| formula | symmetry | functional | coherence fraction κC/κL at 300 K (HSE06, BTE) [%] | lattice thermal conductivity anisotropy ratio κ_max/κ_min at 300 K (BTE, HSE06) | lowest principal lattice thermal conductivity (LTC) at 300 K from an HSE06 phonon BTE calculation [W/(m·K)] | mean frequency-normalised phonon linewidth at 300 K from HSE06 Boltzmann transport [%] | average κL at 300 K (HSE06, BTE) [W/(m·K)] | directionally averaged HSE06 κL at 300 K with 20 nm grains [W/(m·K)] |
|---|---|---|---|---|---|---|---|---|
| wolframite-type ScNbO4 | P2/c | Boltzmann equation in the hybrid HSE06 | 5.98 | 1.84 | 5.90 | 1.85 | 8.51 | 4.3 |
| YMoB₄ | Pbam | Boltzmann equation in the hybrid HSE06 | 0.57 | 1.22 | 44.70 | 0.36 | 49.28 | 6.1 |